First-principles data

crystal  space group  functional  result
Zr3WN6  Cmc2_1  r²SCAN  volume of the conventional unit cell 500.0 Å³; number of atoms in the cell 40; volume per atom 12.50 Å³
CeCu2Al5  Immm  r²SCAN  unit cell volume 275.4 Å³; number of formula units Z 2